DFT results

Fe3Sn
functional: DFT-r2SCAN
volume change on forming from the elements: -9.97 %
heat of formation: 12.68 kJ/mol
energy above competing phases: 12.68 kJ/mol
Young's modulus: 139.000 GPa
bulk modulus: 117.9 GPa
shear modulus: 53.3 GPa

CuAl2 with Zn on 3 of 8 Cu sites and Sb on 3 of 16 Al sites
functional: DFT-r2SCAN
remark: it fails the test of stability
volume change on forming from the elements: -1.54 %
heat of formation: 0.0253 eV/atom
energy above competing phases: 0.20 eV/atom